Calculated properties

Q: What does r²SCAN+rVV10 give for Cu2WS4 (P-42m)?
A: The energy above hull is 46 meV/atom, the cohesive energy is 4.65 eV/atom, the density is 4.85 g/cm³ and the formation energy with spin-orbit coupling is -0.504 eV/atom.

Q: What does r²SCAN give for the praseodymium manganese silicide PrMn2Si2 (#139)?
A: The absorption of a small sphere in water (400 to 700 nm) is 12 μm²/μm³ and the absorption of a small sphere in water (700 to 1350 nm) is 4.6 μm²/μm³.

Q: What does sX-LDA give for C2I4O2Pt2 (#15) (-0.8% biaxial strain in the (010) plane)?
A: The theoretical band gap is 2.10 eV.

Task: estimate the r²SCAN+rVV10 result for ordered Hf0.5Ti0.5S2 (#10).
Answer: quadrupole coupling size (Ti) 7.62 MHz and highest NQR line (Ti) 1.63 MHz

Task: estimate the PBEsol + spin-orbit coupling result for the W-Pt compound WPt (#51).
Answer: plasma energy (a) 4.8 eV, plasma energy (b) 6.1 eV and plasma energy (c) 2.9 eV

Q: What does r²SCAN give for the (101) facet of Cs-Sc-In-Sn compound Cs2ScInSn3 (#62)?
A: The surface ionization energy is 2.67 eV.

Q: What does r²SCAN give for RhPt2Au (R-3m)?
A: The states at the Fermi level is 0.96 per eV per atom.

Task: estimate the HSE06 result for the (100) facet of titanium tin oxide Ti3SnO8 (#3) (outermost layer 2 O, subsurface TiSn, from the bulk band edges).
Answer: surface electron affinity 5.02 eV

Task: estimate the r²SCAN result for the Zr-Rh-Al compound Zr2Rh2Al (#71).
Answer: wavelength (dip in reflectance) 490 nm and reflectance (dip in reflectance) 42 %

Q: What does HSE06 + spin-orbit coupling give for electrons in the conduction band of Ag3SF (#146)?
A: The Seebeck coefficient at 900 K (doping 1e+18 per cm³) is -495 μV/K, the Seebeck coefficient at 900 K (doping 1e+19 per cm³) is -300 μV/K and the Seebeck coefficient at 900 K (doping 1e+20 per cm³) is -129 μV/K.

Q: What does GGA-PBEsol give for ScIn2N3 (P-3m1)?
A: The lowest optical phonon at the zone centre (negative if imaginary) is 107.5 cm⁻¹.

Q: What does r²SCAN give for L12 ScIr3 (Pm-3m)?
A: The resistivity at 300 K is 21.0 μΩ cm.